| crystal | symmetry | method | result |
|---|---|---|---|
| CaPtBi | Pnma, no. 62 | r²SCAN | plasma frequency 3.37 eV; rms Fermi velocity ⟨v_F²⟩^(1/2) 5.02 ×10⁵ m/s; bulk resistivity × electron mean free path 23.1 ×10⁻¹⁶ Ω m²; minimum plasma frequency 2.74 eV; highest plasma frequency ω_p in any direction 4.12 eV; ρ × λ (best axis) 16.1 ×10⁻¹⁶ Ω m² |
| ScRu2In | P4/mmm, no. 123 | r²SCAN | plasma frequency 5.08 eV; rms Fermi velocity ⟨v_F²⟩^(1/2) 4.39 ×10⁵ m/s; bulk resistivity × electron mean free path 9.33 ×10⁻¹⁶ Ω m²; minimum plasma frequency 5.04 eV; highest plasma frequency ω_p in any direction 5.10 eV; ρ × λ (best axis) 9.15 ×10⁻¹⁶ Ω m² |
| Mg8RuAg2 | C2/m, no. 12 | r²SCAN | plasma frequency 4.51 eV; rms Fermi velocity ⟨v_F²⟩^(1/2) 6.16 ×10⁵ m/s; bulk resistivity × electron mean free path 16.2 ×10⁻¹⁶ Ω m²; minimum plasma frequency 3.14 eV; highest plasma frequency ω_p in any direction 5.11 eV; ρ × λ (best axis) 13.2 ×10⁻¹⁶ Ω m² |
| Sc5MgIr6 | Immm, no. 71 | r²SCAN | plasma frequency 5.05 eV; rms Fermi velocity ⟨v_F²⟩^(1/2) 7.91 ×10⁵ m/s; bulk resistivity × electron mean free path 16.4 ×10⁻¹⁶ Ω m²; minimum plasma frequency 4.78 eV; highest plasma frequency ω_p in any direction 5.36 eV; ρ × λ (best axis) 14.8 ×10⁻¹⁶ Ω m² |
| YSc2In9 | P4/mmm, no. 123 | r²SCAN | plasma frequency 5.71 eV; rms Fermi velocity ⟨v_F²⟩^(1/2) 7.68 ×10⁵ m/s; bulk resistivity × electron mean free path 12.7 ×10⁻¹⁶ Ω m²; minimum plasma frequency 5.69 eV; highest plasma frequency ω_p in any direction 5.76 eV; ρ × λ (best axis) 12.7 ×10⁻¹⁶ Ω m² |
| Yb5Pt2 | C2/c, no. 15 | r²SCAN | plasma frequency 1.76 eV; rms Fermi velocity ⟨v_F²⟩^(1/2) 1.99 ×10⁵ m/s; bulk resistivity × electron mean free path 33.7 ×10⁻¹⁶ Ω m²; minimum plasma frequency 1.50 eV; highest plasma frequency ω_p in any direction 2.03 eV; ρ × λ (best axis) 26.1 ×10⁻¹⁶ Ω m² |
| Li4MgPt2In | P-4m2, no. 115 | r²SCAN | plasma frequency 5.59 eV; rms Fermi velocity ⟨v_F²⟩^(1/2) 7.73 ×10⁵ m/s; bulk resistivity × electron mean free path 12.9 ×10⁻¹⁶ Ω m²; minimum plasma frequency 4.92 eV; highest plasma frequency ω_p in any direction 5.90 eV; ρ × λ (best axis) 11.6 ×10⁻¹⁶ Ω m² |
| MgCuSn2As4 | I-4 | r2SCAN+rVV10 | plasma frequency 3.14 eV; rms Fermi velocity ⟨v_F²⟩^(1/2) 4.82 ×10⁵ m/s; bulk resistivity × electron mean free path 25.1 ×10⁻¹⁶ Ω m²; minimum plasma frequency 3.05 eV; highest plasma frequency ω_p in any direction 3.19 eV; ρ × λ (best axis) 24.4 ×10⁻¹⁶ Ω m² |
| ErCu4Ag | F-43m, no. 216 | r²SCAN | plasma frequency 3.83 eV; rms Fermi velocity ⟨v_F²⟩^(1/2) 3.74 ×10⁵ m/s; bulk resistivity × electron mean free path 14.6 ×10⁻¹⁶ Ω m² |
| Cu2Ge2As3P | C2, no. 5 | r²SCAN | plasma frequency 4.03 eV; rms Fermi velocity ⟨v_F²⟩^(1/2) 4.97 ×10⁵ m/s; bulk resistivity × electron mean free path 17.2 ×10⁻¹⁶ Ω m²; minimum plasma frequency 3.95 eV; highest plasma frequency ω_p in any direction 4.16 eV; ρ × λ (best axis) 16.8 ×10⁻¹⁶ Ω m² |
| Ca8Pd2Sn | C2/m | r²SCAN | plasma frequency 2.40 eV; rms Fermi velocity ⟨v_F²⟩^(1/2) 3.72 ×10⁵ m/s; bulk resistivity × electron mean free path 33.4 ×10⁻¹⁶ Ω m²; minimum plasma frequency 1.94 eV; highest plasma frequency ω_p in any direction 2.73 eV; ρ × λ (best axis) 26.1 ×10⁻¹⁶ Ω m² |
| Mg4Au5In | P4/mmm, no. 123 | r²SCAN | plasma frequency 7.41 eV; rms Fermi velocity ⟨v_F²⟩^(1/2) 11.6 ×10⁵ m/s; bulk resistivity × electron mean free path 10.9 ×10⁻¹⁶ Ω m²; minimum plasma frequency 6.79 eV; highest plasma frequency ω_p in any direction 7.69 eV; ρ × λ (best axis) 10.2 ×10⁻¹⁶ Ω m² |